First-principles data

## rhombohedral Bi(011̄2)/wurtzite-derived Mg₂PN₃(100) interface
r2SCAN+rVV10 results
remark: this method failed a lab check: work of separation
ideal work of separation (W_sep): 0.523 J/m2

## Pnma MoO3(100) on R-3m YOF(0001)
r2SCAN+rVV10 results
ideal work of separation (W_sep): 0.17 J/m2
minimum interfacial distance: 2.49 Å
interface dipole potential: 0.00 eV

## hexagonal YCu₅(101̄0)/tetragonal LaCuOSe(101) interface
r2SCAN+rVV10 results
remark: this method failed a lab check: work of separation
ideal work of separation (W_sep): 1.79 J/m2

## Fm-3m BaSe(100) on R-3 Y6WO12(11-20)
r2SCAN+rVV10 results
ideal work of separation (W_sep): 0.921 J/m2
minimum interfacial distance: 2.57 Å
interface dipole potential: 1.28 eV

## tetragonal SnO₂(100)/SnSe(100) (Pnma) interface
r2SCAN+rVV10 results
ideal work of separation (W_sep): 0.40 J/m2
minimum interfacial distance: 2.58 Å
interface dipole potential: 1.05 eV

## I4/mmm In(101) on Fm-3m PrH2(111)
r2SCAN+rVV10 results
ideal work of separation (W_sep): 1.21 J/m2
minimum interfacial distance: 3.25 Å
Φ(film) − Φ(substrate): 1.06 eV

## Pm-3n W(110) on Fm-3m Au(110)
r2SCAN+rVV10 results
ideal work of separation (W_sep): 4.26 J/m2
minimum interfacial distance: 2.67 Å
Φ(film) − Φ(substrate): -0.91 eV

## rhombohedral RbSmO₂(0001)/trigonal MgCl₂(0001) interface
r2SCAN+rVV10 results
ideal work of separation (W_sep): 0.145 J/m2
minimum interfacial distance: 3.57 Å
interface dipole potential: -0.222 eV

## Pa-3 ZnSe2(100) on P-3m1 Mg3Nb6O11(01-12)
r2SCAN+rVV10 results
ideal work of separation (W_sep): 2.03 J/m2
minimum interfacial distance: 2.55 Å
interface dipole potential: 1.30 eV

## F-43m ZnS(110) on R-3m LiRhO2(0001)
r2SCAN+rVV10 results
ideal work of separation (W_sep): 0.484 J/m2
minimum interfacial distance: 2.40 Å
interface dipole potential: 0.936 eV

## β-Ba₂TiO₄(101̄)/ferroelectric orthorhombic ZrO₂(110) interface
r2SCAN+rVV10 results
ideal work of separation (W_sep): 1.86 J/m2
minimum interfacial distance: 2.09 Å
interface dipole potential: -0.62 eV

## orthorhombic CuTe(001)/cubic CaO(100) interface
r2SCAN+rVV10 results
remark: this method failed a lab check: work of separation
ideal work of separation (W_sep): 0.343 J/m2